DFT results

orthorhombic K2CuP [Cmcm, no. 63] by r²SCAN+rVV10 shifted to the HSE06 gap → RI (long-wavelength limit) 2.42, high-frequency dielectric constant 5.88, index of refraction n for 589 nm light 2.86, birefringence in the long-wavelength limit 0.411, birefringence Δn at 589 nm 0.804, direct-transition absorption onset at α = 1 × 10⁴ cm⁻¹ 2.24 eV
cubic TaCrRu2 [Fm-3m, no. 225] by r²SCAN → density 12.26 g/cm³, energy relative to competing phases 61 meV per atom, cohesive energy (E_coh) 6.21 eV per atom, DOS at the Fermi level 1.04 per eV per atom
trigonal Pa2AmO6 [P-3m1, no. 164] by r²SCAN → plasma energy ħω_p 1.13 eV, Fermi-surface rms average of vF 1.16 ×10⁵ m/s, ρ0λ product 48.0 ×10⁻¹⁶ Ω m², smallest principal plasma frequency 0.97 eV, maximum plasma frequency 1.20 eV, figure of merit ρλ along the optimal transport axis 43.0 ×10⁻¹⁶ Ω m²
LiSrAuS2 [P2/c] by r²SCAN → formation energy relative to the convex hull 37 meV per atom, cohesive energy (E_coh) 3.99 eV per atom, density 5.19 g/cm³, formation energy with SOC -1.440 eV per atom